| crystal | symmetry | system | functional | mean atomic volume [Å³/atom] |
|---|---|---|---|---|
| Ba3ZnB5O10(PO4) | Pmn21 | - | DFT (r2SCAN) | 12.6 |
| Ag2CaSiS4 | Pmn21, orthorhombic | - | SevenNet-0 (machine-learned potential) | 23.8 |
| Fe2Al2Si3 | I4/mmm, tetragonal | - | DFT (r2SCAN) | 13.3 |
| BiMnRhO6 | P42nm, tetragonal | - | r2SCAN+U | 11.3 |
| rhodium(III) oxide hydroxide | Pmn21, orthorhombic | - | DFT (r2SCAN) | 8.2 |
| Zr4AuC2As | P-6m2, hexagonal | - | PET-OMat-S (machine-learned potential) | 16.8 |
| niobium(IV) fluoride | I4/mmm, tetragonal | - | rVV10 | 13.4 |
| Sr2AuAs | Fm-3m, cubic | - | DFT (PBEsol) | 26.6 |
| SnSiGe2 | P3m1, trigonal | biaxial ε∥ = +1%, (0001) plane | PET-OMat-S (machine-learned potential) | 26.3 |
| BaSc2Pd9 | R-3m | - | DFT (r2SCAN) | 18.1 |
| C30H24N4 | P-1, triclinic | - | r2SCAN+rVV10 | 9.2 |
| AgPdF4 | C2/c | - | DFT (r2SCAN) | 14.2 |